DFT (r2SCAN) run on La2Zn6Ge3 in P-62m, (11-21)-oriented surface, top layer a half-occupied layer of Zn, then Ge and, on the other side, top layer a half-occupied layer of Zn, then 4 Zn finished: mean surface energy = 1.02 J/m², mean tensile surface stress averaged over directions = 1.1 N/m
DFT (r2SCAN) run on EuRhGe3 in I4mm finished: electrons per atom (filled shells, Ge 4s) = 1.4, band centre from the Fermi level (filled shells, Ge 4s) = -8.53 eV, electrons per atom (filled shells, Ge 4p) = 2.5, band centre from the Fermi level (filled shells, Ge 4p) = -3.36 eV
r²SCAN + spin-orbit coupling run on ZnInAsSe in R3m finished: valence spin splitting = 0.00 meV, conduction spin splitting = 0.00 meV, conduction spin splitting coefficient α = 0.06 eV Å
DFT (r2SCAN) run on ScZr2Ni4Ge2Si2 in Immm finished: field gradient Vzz (Sc) = -0.26 ×10²¹ V/m², field gradient's asymmetry (Sc) = 0.75, quadrupole coupling size (Sc) = 1.36 MHz, highest NQR line (Sc) = 0.273 MHz, field gradient Vzz (Zr) = -5.03 ×10²¹ V/m², field gradient's asymmetry (Zr) = 0.73